r2SCAN predicts that Ba3PdZn3 (space group C2/m) has an energy above hull of 38 meV/atom, a cohesive energy of 2.41 eV/atom, a states at Fermi level of 0.62 per eV per atom, an unenhanced Sommerfeld coefficient of 10.29 mJ/(mol K²) and a density of 5.50 g/cm³.